1. glassy O-In-Ga-Zn (14.3 at.% In, 14.3 at.% Ga and 14.3 at.% Zn, balance O), S substitutional on O: HSE06 (remark: this method failed its lab check; a learned potential made the glass) SD of the (+2/+1) level above E_V over sites 0.39 eV, SD of the (+1/0) level above E_V over sites 0.21 eV, SD of the (+2/0) level above E_V over sites 0.25 eV
2. a-Ta28.57O71.43 (at.%), aluminum dopant on a tantalum site: HSE06 (remark: this method failed its lab check; a learned potential made the glass) SD of the (0/-1) level above E_V over sites 0.25 eV, SD of the (-1/-2) level above E_V over sites 0.21 eV, SD of the (0/-2) level above E_V over sites 0.16 eV
3. a-Zr33.33O66.67 (at.%), aluminum dopant on a zirconium site: HSE06 (remark: this method failed its lab check; a learned potential made the glass) SD of the (0/-1) level above E_V over sites 0.22 eV
4. amorphous Hf2Si2O5N2, W on Hf's site: HSE06 (remark: this method failed its lab check in oxides; a learned potential made the glass) SD of the (+2/+1) level above E_V over sites 0.26 eV, SD of the (+1/0) level above E_V over sites 0.37 eV, SD of the (0/-1) level above E_V over sites 0.28 eV
5. a-Al25Hf12.5O62.5 (at.%), bismuth dopant on an aluminum site: HSE06 (remark: this method failed its lab check; a learned potential made the glass) SD of the (+2/+1) level above E_V over sites 0.29 eV, SD of the (+1/0) level above E_V over sites 0.36 eV, SD of the (0/-1) level above E_V over sites 0.50 eV, SD of the (+2/0) level above E_V over sites 0.32 eV
6. a-Al42.86N14.29O42.86 (at.%), carbon dopant on an aluminum site: HSE06 (remark: this method failed its lab check in oxides; a learned potential made the glass) SD of the (+1/0) level above E_V over sites 0.66 eV, SD of the (0/-1) level above E_V over sites 0.87 eV, SD of the (+1/-1) level above E_V over sites 0.76 eV
7. a-Al28.57Mg14.29O57.14 (at.%), nitrogen in an interstitial position: HSE06 (remark: this method failed its lab check; a learned potential made the glass) SD of the (-1/-3) level above E_V over sites 0.43 eV, SD of the (0/-3) level above E_V over sites 0.21 eV
8. amorphous SrTiO3, Cl on O's site: HSE06 (remark: this method failed its lab check; a learned potential made the glass; the carrier often lies away from the defect) SD of the (0/-1) level above E_V over sites 0.23 eV, SD of the (+1/-1) level above E_V over sites 0.08 eV